When cubic ZnS (110) with an orthorhombic KO (110) overlayer is calculated with r²SCAN+rVV10, the work of separation per unit area is 0.54 J m-2, the shortest nearest-neighbour distance across the interface is 1.96 Å and the potential step due to the interface dipole is -1.96 eV. We ran DFT-r2SCAN on HfTaCo$_{2}$Ir$_{2}$Zn$_{2}$ in P-4m2 and found that its elastic stiffness constant C$_{11}$ is 327 GPa, its elastic stiffness constant C$_{12}$ is 112 GPa, its elastic stiffness constant C$_{13}$ is 180 GPa, its elastic stiffness constant C$_{33}$ is 255 GPa, its elastic stiffness constant C$_{44}$ is 114 GPa and its elastic stiffness constant C$_{66}$ is 38.3 GPa. When HfTi$_{2}$SiO$_{8}$ in Imm2 is calculated with LAK, the directionally averaged hole effective mass (harmonic mean) is 1.892 m0. When electrons in the conduction band of copper niobium sulfide CuNbS$_{3}$ in Pnma is calculated with HSE06 + spin-orbit coupling, the S at carrier concentration 1e+18 cm⁻³ and T = 300 K is -649 μV K⁻¹, the S at carrier concentration 1e+19 cm⁻³ and T = 300 K is -451 μV K⁻¹, the S at carrier concentration 1e+20 cm⁻³ and T = 300 K is -256 μV K⁻¹ and the S at carrier concentration 1e+21 cm⁻³ and T = 300 K is -74 μV K⁻¹. We ran DFT-PBEsol on the Al-Pt-In compound AlPt$_{2}$In in Cmcm (remark: without LO-TO splitting) and found that its maximum zone-center phonon frequency (no LO-TO splitting) is 386 cm⁻¹. We ran TASK on Al$_{2}$SiS in I-42d and found that its CBM effective mass is 0.33 m0. We ran DFT-HSE06 on C26H36N2O4 in P-1 and found that its calculated bandgap is 3.49 eV. When the (2 1 0) facet of titanium tin oxide TiSn$_{2}$O$_{6}$ in P4$_{2}$/mnm is calculated with DFT-r2SCAN (remark: may be polar), the specific surface energy is 1.40 J m-2. We ran r²SCAN + spin-orbit coupling on hole transport in Sc-Nb-Ni-Sn compound ScNbNi$_{2}$Sn$_{2}$ in R3m (remark: The undoped crystal's own electrons and holes change the coefficient by 10 μV/K or more up to 10¹⁹ per cm³ at 600 K and up to 10²⁰ at 900 K, and the second set's often at heavier doping and lower temperature too. Those values, of which some even have their sign reversed, hang on the gap, and on giving electrons and holes the same relaxation time. HSE06 gives these bands a gap of 0.60 eV) and found that its S at carrier concentration 1e+18 cm⁻³ and T = 600 K is -72 μV K⁻¹, its S at carrier concentration 1e+19 cm⁻³ and T = 600 K is 407 μV K⁻¹, its S at carrier concentration 1e+20 cm⁻³ and T = 600 K is 316 μV K⁻¹ and its S at carrier concentration 1e+21 cm⁻³ and T = 600 K is 138 μV K⁻¹. We ran DFT-r2SCAN on the Ir-Zn-Ga compound Ir$_{3}$ZnGa$_{2}$ in P4/mmm and found that its mean imaginary dielectric constant ε₂ due to interband transitions at wavelengths of 800 to 2500 nm is 15. When the zinc phosphide ZnP in Pbca is calculated with HSE06 + spin-orbit coupling, the thermoelectric power of the undoped crystal parallel to the a axis at 900 K is -89 μV K⁻¹, the intrinsic Seebeck coefficient along the b axis at 900 K is -480 μV K⁻¹ and the intrinsic Seebeck coefficient along the c axis at 900 K is 72 μV K⁻¹. When C30H22Cl6N6Pd in P-1 is calculated with DFT-HSE06, the calculated smallest valence-to-conduction band separation at the same k-point is 2.45 eV and the calculated band-gap energy (incl. SOC) is 2.42 eV. We ran rev-vdW-DF2 on SrWON$_{2}$ in Cc and found that its formation enthalpy is -1.58 eV atom⁻¹. We ran DFT-r2SCAN on the Ba-Ni-Cu-Zn compound BaNiCuZn in R3m and found that its Zn-site V$_{zz}$ is 8.97 ×10²¹ V/m², its asymmetry parameter η of the Zn EFG tensor is 0.00, its magnitude of the Zn quadrupole coupling constant is 26.5 MHz and its highest ν$_{NQR}$(Zn) is 7.94 MHz. When TbMoO4F in P21/c is calculated with DFT-r2SCAN, the Fröhlich α (electrons) is 6.29, the hole Fröhlich coupling constant is 5.68 and the effective LO phonon energy ħω_LO is 53 meV. When the Mg-Ta-Pt compound Mg$_{2}$TaPt$_{3}$ in P4/mmm is calculated with DFT-PBEsol, the formation enthalpy is -0.76 eV atom⁻¹.